Computed values

PET-OMAD-S (machine-learned potential) predicts that Mg2Au2AlGa [P-4m2] has a conventional cell volume (6 atoms) of 118.0 Å³. r2SCAN meta-GGA predicts that PdCu<sub>4</sub>Ag [F-43m, cubic] has a volume of the conventional unit cell (24 atoms) of 314.7 Å³. HISS+SOC predicts that ordered HgSe<sub>0.25</sub>Te<sub>0.75</sub> [I-42m, tetragonal] has a cell volume (16 atoms) of 524.5 Å³. HSE06 hybrid DFT predicts that GaNbO<sub>4</sub> [F-43m, cubic] has a unit cell volume of 595.7 Å³, a number of formula units Z of 4 and a volume per atom of 24.82 Å³.